Computed values

Q: What does DFT-PBEsol give for La2Au4ZnGe [R-3m]?
A: The unit cell volume (hexagonal axes, 24 atoms) is 512.4 Å³.

Q: What does DFT-r2SCAN give for Mn3FeAl4 [P4/mmm]?
A: The cell volume V (Z = 1) is 109.0 Å³.

Q: What does PET-OMat-S (machine-learned potential) give for Ru2FeNb9 [C2/m]?
A: The cell volume is 404.3 Å³ and the number of atoms in the cell is 24.

Task: estimate the PET-OMat-S+D3(BJ) (machine-learned potential) result for ordered GaSe0.25S0.75 [P3m1].
Answer: conventional cell volume 178.0 Å³, number of atoms in the cell 8 and volume per atom 22.25 Å³